Simulation summary

CuSe4V2 (Fd-3m) | r2SCAN | absorption cross section per particle volume (C_abs/V) for a small sphere immersed in water, 400 to 700 nm: 12 μm²/μm³ | absorption cross section per particle volume (C_abs/V) for a small sphere immersed in water, 700 to 1350 nm: 12 μm²/μm³
Cu3Ni2Y (P6/mmm) | r2SCAN | absorption cross section per particle volume (C_abs/V) for a small sphere immersed in water, 400 to 700 nm: 18 μm²/μm³ | absorption cross section per particle volume (C_abs/V) for a small sphere immersed in water, 700 to 1350 nm: 4.9 μm²/μm³
Hf2Rh9Ti (P4/mmm) | r2SCAN | absorption cross section per particle volume (C_abs/V) for a small sphere immersed in water, 400 to 700 nm: 10 μm²/μm³ | absorption cross section per particle volume (C_abs/V) for a small sphere immersed in water, 700 to 1350 nm: 3.4 μm²/μm³
InPt2Sr (Pmma) | r2SCAN | absorption cross section per particle volume (C_abs/V) for a small sphere immersed in water, 400 to 700 nm: 23 μm²/μm³ | absorption cross section per particle volume (C_abs/V) for a small sphere immersed in water, 700 to 1350 nm: 5.6 μm²/μm³
AlNb3Ti4 (P4/mmm) | r2SCAN | absorption cross section per particle volume (C_abs/V) for a small sphere immersed in water, 400 to 700 nm: 15 μm²/μm³ | absorption cross section per particle volume (C_abs/V) for a small sphere immersed in water, 700 to 1350 nm: 3.5 μm²/μm³
As2AuTe (P2/m) | r2SCAN | absorption cross section per particle volume (C_abs/V) for a small sphere immersed in water, 400 to 700 nm: 9.1 μm²/μm³ | absorption cross section per particle volume (C_abs/V) for a small sphere immersed in water, 700 to 1350 nm: 2.3 μm²/μm³
B6Hf2Zr (P6/mmm) | r2SCAN | absorption cross section per particle volume (C_abs/V) for a small sphere immersed in water, 400 to 700 nm: 14 μm²/μm³ | absorption cross section per particle volume (C_abs/V) for a small sphere immersed in water, 700 to 1350 nm: 4.8 μm²/μm³
Hf3NZr (Pm-3m) | r2SCAN | absorption cross section per particle volume (C_abs/V) for a small sphere immersed in water, 400 to 700 nm: 15 μm²/μm³ | absorption cross section per particle volume (C_abs/V) for a small sphere immersed in water, 700 to 1350 nm: 5.3 μm²/μm³
B2 RuZr | r2SCAN | absorption cross section per particle volume (C_abs/V) for a small sphere immersed in water, 400 to 700 nm: 10 μm²/μm³ | absorption cross section per particle volume (C_abs/V) for a small sphere immersed in water, 700 to 1350 nm: 4.6 μm²/μm³
BRh3 (Imm2) | r2SCAN | absorption cross section per particle volume (C_abs/V) for a small sphere immersed in water, 400 to 700 nm: 12 μm²/μm³ | absorption cross section per particle volume (C_abs/V) for a small sphere immersed in water, 700 to 1350 nm: 2.9 μm²/μm³
La3NRu (Pnma) | r2SCAN | absorption cross section per particle volume (C_abs/V) for a small sphere immersed in water, 400 to 700 nm: 15 μm²/μm³ | absorption cross section per particle volume (C_abs/V) for a small sphere immersed in water, 700 to 1350 nm: 6.3 μm²/μm³
LaPd5P (P4/mmm) | r2SCAN | absorption cross section per particle volume (C_abs/V) for a small sphere immersed in water, 400 to 700 nm: 15 μm²/μm³ | absorption cross section per particle volume (C_abs/V) for a small sphere immersed in water, 700 to 1350 nm: 5.2 μm²/μm³
AlB2Co5Mg2 (P4/mbm) | r2SCAN | absorption cross section per particle volume (C_abs/V) for a small sphere immersed in water, 400 to 700 nm: 19 μm²/μm³ | absorption cross section per particle volume (C_abs/V) for a small sphere immersed in water, 700 to 1350 nm: 6.8 μm²/μm³
Ni3RuSi4Y2 (P-4m2) | r2SCAN | absorption cross section per particle volume (C_abs/V) for a small sphere immersed in water, 400 to 700 nm: 18 μm²/μm³ | absorption cross section per particle volume (C_abs/V) for a small sphere immersed in water, 700 to 1350 nm: 6.1 μm²/μm³
BaPdPtSn (R3m) | r2SCAN | absorption cross section per particle volume (C_abs/V) for a small sphere immersed in water, 400 to 700 nm: 31 μm²/μm³ | absorption cross section per particle volume (C_abs/V) for a small sphere immersed in water, 700 to 1350 nm: 4.7 μm²/μm³
AuMg23Y6 (Fm-3m) | r2SCAN | absorption cross section per particle volume (C_abs/V) for a small sphere immersed in water, 400 to 700 nm: 16 μm²/μm³ | absorption cross section per particle volume (C_abs/V) for a small sphere immersed in water, 700 to 1350 nm: 4.0 μm²/μm³